DFT results

Task: estimate the DFT-r2SCAN result for monoclinic La2BaF8 (C2/m).
Answer: α_h 13.0 and ⟨ħω_LO⟩ 36 meV

Task: estimate the DFT-r2SCAN result for SbP3O9 (C2221).
Answer: α_h 8.51 and ⟨ħω_LO⟩ 41 meV

Q: What does r2SCAN+rVV10 and r2SCAN give for rhombohedral SmNa3Br6 (R-3)?
A: The α_h is 9.24 and the ⟨ħω_LO⟩ is 23 meV.

Q: What does DFT-r2SCAN give for tetragonal GaCu2BS4 (I-4)?
A: The α_h is 0.588, the binding energy of the hole polaron is 26 meV and the ⟨ħω_LO⟩ is 45 meV.

Task: estimate the DFT-r2SCAN result for cubic HfPdBa2O6 (Fm-3m).
Answer: α_h 3.21 and binding energy of the hole polaron 217 meV

Q: What does r2SCAN+rVV10 and r2SCAN give for triclinic S4I2O15 (P1)?
A: The α_h is 5.96 and the ⟨ħω_LO⟩ is 54 meV.

Task: estimate the r2SCAN+rVV10 and r2SCAN result for orthorhombic Ba5Sb4 (Cmce).
Answer: α_h 1.21, binding energy of the hole polaron 18 meV, polaronic hole mass 0.72 m_0 and ⟨ħω_LO⟩ 14 meV

Task: estimate the DFT-r2SCAN result for GeTa2O6 (Cc).
Answer: α_h 3.68, binding energy of the hole polaron 302 meV and ⟨ħω_LO⟩ 78 meV

Task: estimate the DFT-r2SCAN result for monoclinic Nb3CuO8 (P21/c).
Answer: α_h 4.50 and ⟨ħω_LO⟩ 66 meV

Q: What does r2SCAN+rVV10 and r2SCAN give for trigonal MoW2Se6 (P3m1)?
A: The α_h is 0.026, the binding energy of the hole polaron is 0.89 meV, the polaronic hole mass is 1.0 m_0 and the ⟨ħω_LO⟩ is 34 meV.

Q: What does DFT-r2SCAN give for monoclinic Sc2S3 (scandium sesquisulfide) (C2/m)?
A: The α_h is 1.32, the binding energy of the hole polaron is 61 meV, the polaronic hole mass is 0.86 m_0 and the ⟨ħω_LO⟩ is 45 meV.